Q: What does r2SCAN+rVV10 give for a two-dimensional crystal of ScSiTe3 in P-31m (2-layer slab)?
A: The computed Eg (direct) is 1.216 eV.

Q: What does r2SCAN give for Pd2O2F3 in C2/c?
A: The Pd 4d partial density of states at the Fermi level per eV per Pd atom is 0.35, the O 2p partial density of states at the Fermi level per eV per O atom is 0.11 and the F 2p partial density of states at the Fermi level per eV per F atom is 0.083.

Q: What does r2SCAN give for Ta4Ni2C (tantalum nickel carbide) in Fd-3m?
A: The real part ε1 of the complex permittivity for 633 nm light is 7.4 and the imaginary dielectric function ε2(633 nm) is 24.

Task: estimate the HSE06 result for LiCuZnSiS4 in I-4.
Answer: total magnetic moment per atom 0.00 μB/atom

Q: What does r2SCAN give for In3WN5 (indium tungsten nitride) in P-1?
A: The computed minimum direct band gap is 2.02 eV.

Task: estimate the r2SCAN result for BaCd intermetallic in Pm-3m.
Answer: Ba–Cd nearest-neighbor distance 3.67 Å

Q: What does LDA give for MgSn2CdTe4 (magnesium tin cadmium telluride) in P2/m?
A: The computed VBM–CBM gap is 0.00 eV.

Task: estimate the r2SCAN+U result for CrGeWO6 in P42nm.
Answer: formation energy from the elements -2.15 eV per atom

Q: What does r2SCAN give for MoRh2Zn in P4/mmm?
A: The ΔSC is 0.20 meV, the relative spread of the superconducting gap is 160 %, the London penetration depth λL is 37 nm, the superconducting coherence length is 450 nm, the Sommerfeld constant γ including the electron-phonon factor (1 + λ) is 8.0 mJ/(K² mol of formula units) and the D(EF) including both spins is 0.57 per eV per atom.

Q: What does PBEsol give for Hf3CrAl2C2 (hafnium chromium aluminum carbide) in P3m1 (remark: doubtful: the average over energy may be far from the value at the Fermi level itself, and can even change the other way)?
A: The mean density of states in a window of roughly ±0.2 eV centred on EF is 0.452 states/eV per atom.

Task: estimate the PBEsol result for a neutral missing Pd atom (V_Pd) in BaMg4Pd intermetallic in Pmma (calculated in a cell of 24 atoms).
Answer: mean density of states in a window of roughly ±0.4 eV centred on EF 0.613 states/eV per atom

Task: estimate the r2SCAN+rVV10 result for sulvanite Cu3NbTe4 in P-43m.
Answer: crystallographic density Dx 6.40 g cm⁻³, decomposition energy (negative if stable) -77 meV/atom and atomisation energy per atom 3.98 eV per atom